DFT results

Calculations on BaCa3Pt in Pmn21 with r2SCAN+rVV10 yield a states at the Fermi level per eV per atom of its element (Ba 5d) of 1.05, a states at the Fermi level per eV per atom of its element (Ca 3d) of 0.35 and a states at the Fermi level per eV per atom of its element (Pt 5d) of 0.044.
Calculations on GaAgMg6 in I4/mmm with r2SCAN yield an electrons per atom (filled shells, Ag 4d) of 9.9, a band centre from the Fermi level (filled shells, Ag 4d) of -5.57 eV, an electrons per atom (filled shells, Ga 4s) of 1.7, a band centre from the Fermi level (filled shells, Ga 4s) of -6.31 eV, an electrons per atom (filled shells, Ga 4p) of 3.6 and a band centre from the Fermi level (filled shells, Ga 4p) of -2.79 eV.
With r2SCAN+rVV10, we obtain for BiMg2BaSb in P3m1 an isochoric specific heat at 298 K of 0.231 J/(g K).
With r2SCAN, we obtain for Chevrel-phase Mo3Se4 (absolute temperature 600 K) (remark: metallic, and in good metals electrons carry most of the heat; the lattice part leaves out scattering by electrons, so may be too high) a lattice thermal conductivity (a) of 1.8 W/(m K), a lattice thermal conductivity (b) of 1.8 W/(m K) and a lattice thermal conductivity (c) of 2.0 W/(m K).
With r2SCAN, we obtain for RhLa3C4 in C2/m (remark: metallic, and in good metals electrons carry most of the heat) a bulk over shear modulus of 3.19, a longitudinal sound speed of 4.58 km/s, a transverse sound speed of 2.15 km/s, a mean sound speed of 2.42 km/s, a Debye temperature of 276 K and a minimum lattice thermal conductivity of 0.72 W/(m K).
With r2SCAN+rVV10 shifted to the HSE06 gap, we obtain for RbK2MgCl5 in Immm an onset of direct absorption at 1 per μm of 6.34 eV, a computed onset above band gap of 0.23 eV, an onset of direct absorption at 10 per μm of 7.23 eV, a direct absorption at 589 nm of 0.00 per μm and an efficiency of an ideal solar cell 0.5 μm thick by direct absorption of 0.0 %.
Calculations on CrTl2F5 in P4/mmm with r2SCAN+U yield a nearest neighbours (Cr–F) of 1.90 Å and a nearest neighbours (Tl–F) of 2.95 Å.
Calculations on AuInS2 in I-42d with HSE06 with spin-orbit coupling where it matters, over all directions yield a mean electron mass of 0.07 electron masses.
With LDA, we obtain for L21 GaFe2Mn (remark: not the ground state) a lowest optical phonon at the zone centre (negative if imaginary) of 227.5 cm⁻¹.
With r2SCAN with HSE06 band edges, we obtain for La on Sr's site in SrCa4O5 in C2/m (in the growth that favours it most) (remark: further charges may be stable) a formation energy with Fermi level at valence band top (charge +1) of -3.95 eV.
Calculations on Mn2CaBaO5 in P4/mmm with r2SCAN+U yield an isochoric specific heat at 298 K of 0.495 J/(g K).
Calculations on CaMgSi2Al in I-4m2 with PBEsol yield an energy of formation of -0.29 eV per atom.
With HSE06, we obtain for sulfur on the tungsten site (S(W)) in MoWS4 in Cmm2 a transition level above valence band (0/-1) of 0.75 eV, a transition level below conduction band (0/-1) of 0.78 eV, a transition level above valence band (-1/-2) of 1.40 eV and a transition level below conduction band (-1/-2) of 0.13 eV.
Calculations on Sn4Ni in P4/mmm with r2SCAN yield an energy of formation of 0.00 eV per atom.
Calculations on Ti2BaP2 in I4/mmm with PET-OMat-S (machine-learned potential) yield a bulk modulus of 58 GPa.
With r2SCAN+rVV10 shifted to the HSE06 gap, we obtain for C14H18Ag2I4N2 in P-1 a computed onset above band gap of 0.21 eV, a direct absorption at 589 nm of 0.00 per μm and an efficiency of an ideal solar cell 0.5 μm thick by direct absorption of 7.4 %.